Computed values

InCu4Ge (space group F-43m, no. 216) by r²SCAN → real part of the dielectric function at 633 nm -18, imaginary permittivity ε″ at 633 nm 24
ZnPt6Rh (space group P4/mmm, no. 123) by r²SCAN → real part of the dielectric function at 633 nm -19, imaginary permittivity ε″ at 633 nm 27
Ga4AgPt3La2 (space group P-4m2, no. 115) by r²SCAN → real part of the dielectric function at 633 nm -7.4, imaginary permittivity ε″ at 633 nm 13
SnPt6La2B (space group R-3m, no. 166) by r²SCAN → real part of the dielectric function at 633 nm -1.1, imaginary permittivity ε″ at 633 nm 26